First-principles data

## S2SrY (space group P4/mmm)
r2SCAN meta-GGA results
principal EFG component V_zz at the Sr site: 0.53 ×10²¹ V/m²
Sr-site field-gradient asymmetry parameter: 0.00
magnitude of the Sr quadrupole coupling constant: 3.92 MHz
highest zero-field quadrupole resonance frequency of the Sr nuclei: 0.653 MHz
principal EFG component V_zz at the Y site: -0.06 ×10²¹ V/m²
Y-site field-gradient asymmetry parameter: 0.00

## Ni2In (space group Fd-3m)
HSE06 hybrid DFT results
lowest optical-branch frequency at the BZ center (negative for an imaginary mode): 81.40 cm-1

## Cu2GePt2 (space group R-3m)
r2SCAN meta-GGA results
volume: 13.7 Å3/atom

## orthorhombic antiperovskite Ca3GeO (space group Pnma), (121)-oriented surface, top layer 4 Ca, then Ca
r2SCAN meta-GGA results
remark: The ionisation energy lies outside the usual range, so it may be wrong
surface energy: 0.86 J/m²

## MnPt(001) on Hf3Te2(001)
r2SCAN+rVV10 results
interface separation energy: 1.26 J/m²
d_min (film–substrate): 2.64 angstrom
contact potential difference: 1.12 eV

## GeMgP2 (space group P-4m2)
r2SCAN + spin-orbit coupling results
remark: The undoped crystal's own electrons and holes change the coefficient by 10 μV/K or more up to 10¹⁸ per cm³ at 600 K and up to 10¹⁹ at 900 K, and the second set's often at heavier doping and lower temperature too. Those values, of which some even have their sign reversed, hang on the gap, and on giving electrons and holes the same relaxation time. r2SCAN usually makes a gap too narrow. HSE06 gives these bands a gap of 1.01 eV
300 K conductivity-to-relaxation-time ratio (undoped): 9.9e-05 ×10¹⁸ per Ω m s
600 K conductivity-to-relaxation-time ratio (undoped): 0.071 ×10¹⁸ per Ω m s
900 K conductivity-to-relaxation-time ratio (undoped): 0.78 ×10¹⁸ per Ω m s

## N12Rb2Zn (space group Pca2_1)
r2SCAN shifted to the HSE06 gap results
static refractive index n(0): 1.77
ion-clamped dielectric constant: 3.13
n at 589 nm: 1.81
Δn (long-wavelength limit): 0.409
birefringence value (Δn) at λ = 589 nm: 0.446
Abbe number: 26

## CaO3Sr2 (space group P-3m1)
r2SCAN meta-GGA results
lowest optical-branch frequency at the BZ center (negative for an imaginary mode): 101.0 cm-1
orientation-averaged phonon thermal conductivity at room temperature: 8.297 W/m-K
κ_L perpendicular to c at room temperature: 8.360 W/m-K
c-axis κ_lat at room temperature: 8.170 W/m-K
direction-averaged lattice contribution to the thermal conductivity at room temperature with every element isotopically pure: 8.331 W/m-K

## O8SnSrV2 (space group C2/c)
r2SCAN meta-GGA results
r.m.s. amplitude of vibration of strontium parallel to the a axis at 298 K: 0.101 angstrom
b-axis RMS displacement of Sr at 298 K: 0.107 angstrom
square root of the c-axis mean-square displacement (MSD) of Sr at 298 K: 0.127 angstrom
r.m.s. amplitude of vibration of tin parallel to the a axis at 298 K: 0.076 angstrom
b-axis RMS displacement of Sn at 298 K: 0.069 angstrom
square root of the c-axis mean-square displacement (MSD) of Sn at 298 K: 0.081 angstrom

## Ag3BiO3 (space group I4_1), cobalt replacing bismuth, Wyck. 8b, frac. coords. 0.1 0.78 0.63
r2SCAN with HSE06 band edges results
remark: further charges may be stable
number of unpaired electrons in the 0 charge state: 4
number of unpaired electrons in the -1 charge state: 3
number of unpaired electrons in the -3 charge state: 3

## Co3ZnAl2 (space group P4/mmm)
DFT (PBEsol) results
lowest optical-branch frequency at the BZ center (negative for an imaginary mode): 158.8 cm-1

## B10La2Rh (space group Pbam)
r2SCAN meta-GGA results
incompressibility: 190 GPa

## Cs2F7Tc (space group C2/c)
r2SCAN meta-GGA results
convex hull distance ΔE_hull: 0.0 meV per atom
crystal binding energy relative to isolated atoms: 4.10 eV/atom
density: 4.48 g/cm^3

## AsC2InSc4 (space group P-6m2)
r2SCAN meta-GGA results
formation enthalpy: -0.83 eV/atom

## amorphous In2O3-ZnO-Al2O3-Ga2O3 (38.7 mol% ZnO, 7.3 mol% Al2O3 and 4 mol% Ga2O3, balance In2O3)
r2SCAN+rVV10 results
remark: a learned potential made the glass
density: 6.331 g/cm^3
tensile modulus: 108.467 GPa
mean cationic coordination number ⟨CN⟩: 5.127
average bond length d_avg: 2.083 angstrom
per-atom formation energy: -1.879 eV/atom

## NbCoNiSi2 (space group I-4m2)
r2SCAN meta-GGA results
net spin moment: 0.22 μB/atom

## KPrSiS4 (space group P21), (10-4) surface, ending in K (out of K2Pr2Si2) over S, half a plane of K2Pr2Si2, 2 S, S, S, S, 2 S, KPr2Si2 (out of K2Pr2Si2) and 2 S, from the bulk band edges
r2SCAN+rVV10 results
remark: 4f levels left out
E_vac − E_CBM: 1.37 eV

## Br6CsPuSr (space group P-31c)
HSE06 hybrid DFT results
calculated band gap: 3.56 eV

## AlBa2CuZn6 (space group R-3m)
r2SCAN meta-GGA results
principal EFG component V_zz at the Ba site: -7.51 ×10²¹ V/m²
Ba-site field-gradient asymmetry parameter: 0.00
magnitude of the Ba quadrupole coupling constant: 42.9 MHz
highest zero-field quadrupole resonance frequency of the Ba nuclei: 21.4 MHz
principal EFG component V_zz at the Cu site: 0.96 ×10²¹ V/m²
Cu-site field-gradient asymmetry parameter: 0.00

## F3KNO3Sb (space group Pbca)
r2SCAN meta-GGA results
magnitude of the Sb quadrupole coupling constant: 456 MHz
highest zero-field quadrupole resonance frequency of the Sb nuclei: 137 MHz
principal EFG component V_zz at the N site: 0.66 ×10²¹ V/m²
N-site field-gradient asymmetry parameter: 0.48
magnitude of the N quadrupole coupling constant: 0.327 MHz
highest zero-field quadrupole resonance frequency of the N nuclei: 0.284 MHz

## As4CdGe2Mg (space group I-4)
r2SCAN+rVV10 and r2SCAN results
remark: signs depend on the cell's orientation
piezo constant e14: 0.08 C/m²
piezo constant e15: 0.03 C/m²
piezo constant e31: 0.05 C/m²
piezo constant e36: -0.01 C/m²

## CaNi2Ga2 (space group I4/mmm)
r2SCAN + spin-orbit coupling results
orbital moment μ_L of Ni for spins parallel to the c axis: 0.020 Bohr magnetons
orbital magnetic moment of nickel with spins along the a axis: 0.010 Bohr magnetons

## AsCF7O (space group Cm), element: C, hole: whole
r2SCAN, with a whole hole results
C K-edge energy at the first inflection point (full core hole): 290.4 eV
position of the first C K-edge XANES peak (full core hole): 290.7 eV
absorption cross-section at the first C K-edge peak with a full core hole: 10.643 Mb
C K-edge XAS energy at maximum intensity, E_max (FCH): 290.7 eV

## Ba2O3Zn (space group Immm), NM calculation
r2SCAN+rVV10 results
density: 6.19 g/cm^3
crystal binding energy relative to isolated atoms: 4.82 eV/atom